First-principles data

Calculations on ordered GaP₀.₆Sb₀.₄ (R3m) (+1.6% [112̄0] uniaxial strain) with DFT-LDA yield a strain energy per atom of 1.859 meV per atom and a uniaxial stress σ (positive in tension) of 1.598 GPa.